DFT results

r2SCAN meta-GGA gives La$_{4}$Sn$_{5}$Ge$_{2}$ in P2/m a C44 of 44.1 GPa, a C55 of 21.6 GPa, a C66 of 40.9 GPa, a C15 of -2.0 GPa, a C25 of 2.5 GPa and a C35 of 3.8 GPa.